First-principles data

Task: estimate the SevenNet-0 (machine-learned potential) result for Fe₂CoNi (P4/mmm, No. 123).
Answer: formation enthalpy -0.04 eV atom⁻¹

Q: What does r²SCAN+D3(BJ)+SOC give for TiMo2VSi4 (Pmm2) (remark: doubtful: it includes the strain energy of another functional's geometry)?
A: The formation enthalpy is -0.34 eV atom⁻¹.

Q: What does MACE-MPA-0 (machine-learned potential) give for Cs₃La₃Te₅S (Cm, No. 8)?
A: The formation enthalpy is -1.57 eV atom⁻¹.

Task: estimate the DFT (PBEsol) result for CsTlIn₂Br₄ (P2/m, No. 10).
Answer: formation enthalpy -1.02 eV atom⁻¹

Q: What does r2SCAN meta-GGA give for Na2ScPuO6 (R-3)?
A: The formation enthalpy is -2.66 eV atom⁻¹.

Q: What does r²SCAN+rVV10 give for NbSn₂Bi (C2/m, No. 12)?
A: The formation enthalpy is -0.05 eV atom⁻¹.

Q: What does HSE06 hybrid DFT give for ordered GaP₀.₇₅Sb₀.₂₅ (I-42m, No. 121)?
A: The formation enthalpy is -0.40 eV atom⁻¹.

Q: What does r²SCAN+U give for KGe₂V₃O₉ (P6₃/mmc, No. 194)?
A: The formation enthalpy is -2.28 eV atom⁻¹.

Task: estimate the r2SCAN meta-GGA result for Sc₄CoIr₂Zn (R-3m, No. 166).
Answer: formation enthalpy -0.77 eV atom⁻¹

Q: What does r²SCAN+rVV10 give for CsNpTe₂Cl (P2₁/m, No. 11)?
A: The formation enthalpy is -1.54 eV atom⁻¹.

Q: What does r²SCAN+rVV10 give for SrCuN (Pnma, No. 62)?
A: The formation enthalpy is -0.58 eV atom⁻¹.

Task: estimate the DFT (PBEsol) result for ZnGePSb (Cc, No. 9).
Answer: formation enthalpy -0.07 eV atom⁻¹

Task: estimate the SCAN+rVV10 result for Ca2SiF8 (C2/m).
Answer: formation enthalpy -3.93 eV atom⁻¹

Q: What does r2SCAN meta-GGA give for Sc8SnS4 (I4/m)?
A: The formation enthalpy is -1.36 eV atom⁻¹.

Q: What does DFT-LDA give for Ru3PtGa4 (R-3m) (remark: doubtful: it includes the strain energy of another functional's geometry)?
A: The formation enthalpy is -0.41 eV atom⁻¹.

Task: estimate the r²SCAN+rVV10 result for KAuZrTe₂Se (P2₁/m, No. 11).
Answer: formation enthalpy -1.01 eV atom⁻¹

Task: estimate the r2SCAN meta-GGA result for IrPd₇Pt₄ (P-3m1, No. 164).
Answer: formation enthalpy -0.01 eV atom⁻¹

Task: estimate the r²SCAN+rVV10 result for ordered Na₀.₇₅Li₀.₂₅Br (Cmmm, No. 65).
Answer: formation enthalpy -1.77 eV atom⁻¹

Q: What does r2SCAN meta-GGA give for CsBi(SeO₄)₂ (R-3, No. 148)?
A: The formation enthalpy is -1.11 eV atom⁻¹.

Q: What does HSE06 hybrid DFT give for VRh₃ (P6₃/mmc, No. 194) (remark: doubtful: it includes the strain energy of another functional's geometry)?
A: The formation enthalpy is -0.49 eV atom⁻¹.

Q: What does HSEsol give for rock-salt CdS (Fm-3m)?
A: The formation enthalpy is -0.66 eV atom⁻¹.
In experiments on CdS (ZnS type), the formation enthalpy is -162 kJ/mol.

Task: estimate the DFT (PBEsol) result for Na2YGaS4 (I-4) (remark: doubtful: it relaxed to a cell whose proportions differ from the given one's by over 8%).
Answer: formation enthalpy -1.25 eV atom⁻¹

Q: What does HSE06 hybrid DFT give for Pb₁₅ZnTe₁₆ (Im-3m, No. 229)?
A: The formation enthalpy is -0.44 eV atom⁻¹.

Task: estimate the r2SCAN meta-GGA result for HfIrPdIn (F-43m).
Answer: formation enthalpy -0.73 eV atom⁻¹